{"formula": "Lu2RuTe2", "sg": "No. 122", "xc": "r²SCAN", "volume of the conventional unit cell (Z = 4) [Å³]": 498.8}
{"formula": "BaIn2O4", "sg": "No. 141", "xc": "r²SCAN", "volume of the conventional unit cell (28 atoms) [Å³]": 449.9}
{"formula": "Cd3Zn2S5", "sg": "No. 160", "xc": "Stillinger-Weber (force field)", "volume of the conventional unit cell (hexagonal axes) [Å³]": 679.2, "number of formula units Z": 3}
{"formula": "Zn4S2SeTe", "sg": "No. 160", "xc": "Stillinger-Weber (force field)", "volume of the conventional unit cell (hexagonal axes) [Å³]": 550.0, "number of formula units Z": 3, "volume per atom [Å³]": 22.92}
{"formula": "Ta3B7", "sg": "No. 12", "xc": "PBE", "volume of the conventional unit cell (Z = 4) [Å³]": 377.2, "volume per atom [Å³]": 9.430}
{"formula": "PdNiGeSi", "sg": "No. 6", "xc": "MACE-MPA-0 (machine-learned potential)", "volume of the conventional unit cell [Å³]": 227.4, "number of formula units Z": 4}
{"formula": "Ga4AlAs4Sb", "sg": "No. 44", "xc": "PBE", "volume of the conventional unit cell [Å³]": 497.5, "number of formula units Z": 2, "volume per atom [Å³]": 24.88}
{"formula": "Sn3ZnO4", "sg": "No. 25", "xc": "PBE+D3(BJ)", "volume of the conventional unit cell (8 atoms) [Å³]": 139.0}